Calculated properties

At the DFT-PBEsol level, Ba3MgSe4 (space group Pm-3m) shows a volume of the unit cell (Z = 1) of 259.3 Å³.
According to DFT-r2SCAN, Ta2NiAs (space group P2_1/m) has a volume of the unit cell (8 atoms) of 121.0 Å³.
At the PET-OMat-S (machine-learned potential) level, PtCoNiPdSi8 (space group R3m) shows a volume of the unit cell (hexagonal axes, 36 atoms) of 526.4 Å³.
At the DFT-r2SCAN level, Cs2LaU3O12 (space group R-3m) shows a volume of the unit cell (hexagonal axes) of 1092 Å³, a number of atoms in the cell of 54 and a volume per atom of 20.22 Å³.
At the DFT-r2SCAN level, Ti2Fe2Co2InAl (space group P-4m2) shows a volume of the unit cell of 107.6 Å³, a number of atoms in the cell of 8 and a volume per atom of 13.45 Å³.
At the DFT-r2SCAN level, Ra6IrPt2 (space group C2/m) shows a volume of the unit cell of 868.1 Å³ and a number of formula units Z of 2.
According to DFT-r2SCAN, YAm4N5 (space group I4/m) has a volume of the unit cell (20 atoms) of 308.6 Å³.
At the r2SCAN+D3(BJ) level, Rb2WOCl5 (space group I4mm) shows a volume of the unit cell of 468.7 Å³ and a number of formula units Z of 2.
At the DFT-HSE06 level, NbRh2 (space group I4/mmm) shows a volume of the unit cell of 89.20 Å³ and a number of atoms in the cell of 6.
According to r2SCAN+rVV10, Ag2Te4ICl (space group C2) has a volume of the unit cell (16 atoms) of 520.6 Å³.
At the r2SCAN+rVV10 level, C11H10N2O3 (space group P21/m) shows a volume of the unit cell of 483.1 Å³ and a number of formula units Z of 2.
At the DFT-PBEsol level, AlB2-type ZrB2 (space group P6/mmm) shows a volume of the unit cell (Z = 1) of 30.24 Å³ and a volume per atom of 10.08 Å³.